Compound  Symmetry  Case  Theory  Result
Pb₃In₃Ir₄  P2/m, monoclinic  1/1 superlattice  r2SCAN meta-GGA  electronic density of states near the Fermi level (within about 0.4 eV) 0.418 states/eV per atom
Al₂Pt₂Rh  Cmmm, orthorhombic  -  revTPSS  electronic density of states near the Fermi level (within about 0.4 eV) 0.265 states/eV per atom
Hf₂O  P3̄m1, trigonal  -  HSE06 hybrid DFT  electronic density of states near the Fermi level (within about 0.4 eV) 0.185 states/eV per atom
W₂GeSi₃  P2₁/m, monoclinic  neutral V(Ge) center, supercell of 24 atoms  r2SCAN meta-GGA  electronic density of states near the Fermi level (within about 0.4 eV) 0.337 states/eV per atom
Ru2Al3  I4/mmm  Pd substituting for Ru, 1 in 18  GAM  electronic density of states near the Fermi level (within about 0.4 eV) 0.327 states/eV per atom
ScIrCoIn  F-43m  -  vdW-DF3-opt2  electronic density of states near the Fermi level (within about 0.4 eV) 0.437 states/eV per atom
Re₂Mo₂S₅Te₃  P3m1, trigonal  -  HSE06+D3(BJ)  electronic density of states near the Fermi level (within about 0.4 eV) 0.315 states/eV per atom
Zr₅Sb₃Se  P6₃/mcm, hexagonal  S(Se) center, 1 out of 4  r²SCAN+rVV10+SOC  electronic density of states near the Fermi level (within about 0.4 eV) 0.547 states/eV per atom
C₆GeSi₅  P3m1, trigonal  -  DFT-LDA  electronic density of states near the Fermi level (within about 0.4 eV) 0.129 states/eV per atom
NiRuCaSi₂  I4̄m2, tetragonal  Zr(Ca) center, 1 out of 5  HSEsol  electronic density of states near the Fermi level (within about 0.4 eV) 0.290 states/eV per atom
ScCaS₂  R3̄m, rhombohedral  neutral V(Ca) center, supercell of 28 atoms  r2SCAN meta-GGA  electronic density of states near the Fermi level (within about 0.4 eV) 0.391 states/eV per atom
Ta₅Nb  Cmmm, orthorhombic  -  r²SCAN+rVV10  electronic density of states near the Fermi level (within about 0.4 eV) 1.290 states/eV per atom
Mg3TaPd4  P4/mmm  -  r²SCAN+D3(BJ)-ATM  electronic density of states near the Fermi level (within about 0.4 eV) 0.404 states/eV per atom
pyrite-type ruthenium(IV) oxide  -  Bi(Ru) center, 1 out of 8  WC  electronic density of states near the Fermi level (within about 0.4 eV) 0.587 states/eV per atom
Ga₂Pt₃NiCa₄  Cm, monoclinic  -  r2SCAN meta-GGA  electronic density of states near the Fermi level (within about 0.4 eV) 0.442 states/eV per atom; highest phonon frequency at q = 0 for the cell used in the calculation 240.2 cm^-1; alloy formation enthalpy from the Immm parent compounds Ca₂Ni₂Ga and Ca₂Pt₂Ga -7.121 meV per atom
FrCrN2  Fd-3m  -  OFR2  electronic density of states near the Fermi level (within about 0.4 eV) 0.417 states/eV per atom